{"compound": "AgCuI2", "space_group": "F-43m", "method": "r2SCAN+D4", "unit cell volume (Z = 16) [Å³]": 1962, "volume per atom [Å³]": 30.65}
{"compound": "GaAgY", "space_group": "No. 12", "method": "r2SCAN", "unit cell volume (Z = 4) [Å³]": 252.0}
{"compound": "Mn2Al3Ga3", "space_group": "P2/m", "method": "PBEsol", "unit cell volume [Å³]": 109.6, "number of formula units Z": 1, "volume per atom [Å³]": 13.70}
{"compound": "ZnCu2GeSe4", "space_group": "No. 40", "method": "r2SCAN", "volume of the unit cell (Z = 4) [Å³]": 697.3, "volume per atom [Å³]": 21.79}